| formula | space group | method | remark | result |
|---|---|---|---|---|
| BaPdIn2 | Cmcm | r2SCAN+rVV10 | - | calculated band gap 0.0 eV |
| ZnCoSi$_2$O$_6$ | Pbca | HSE06 | - | calculated band gap 4.9 eV |
| In (110)/Mg$_3$NF$_3$ (100), lattice match 2 | - | r2SCAN+rVV10 with HSE06 band edges | this method failed a lab check: a barrier's change between two metals on one substrate | Schottky barrier Φ$_n$ 2.13 eV; Schottky barrier Φ$_p$ 3.36 eV |
| Mg2Zn3Te5 | Imm2 | PBEsol | - | effective mass of electrons 0.12 m_e |